Simulation summary

- melilite-type FeBa2Ge2O7, at 300 K: r2SCAN+U median free path (heat carriers) 20 nm, median speed (heat carriers) 2.2 km/s, median lifetime (heat carriers) 5.7 ps
- BaPb5Te6 [C2/m]: r2SCAN+rVV10 energy above hull 18 meV/atom, cohesive energy 3.47 eV/atom, density 7.52 g/cm³, formation energy with spin-orbit coupling -0.663 eV/atom
- SnMn15O4F24 [Cm, No. 8]: r2SCAN+U (remark: the magnetic order is undecided) net moment 0.11 μB/atom
- AlY8 [I4/mmm, No. 139]: r2SCAN field gradient Vzz (Al) -1.10 ×10²¹ V/m², field gradient's asymmetry (Al) 0.01, quadrupole coupling size (Al) 3.91 MHz, highest NQR line (Al) 1.17 MHz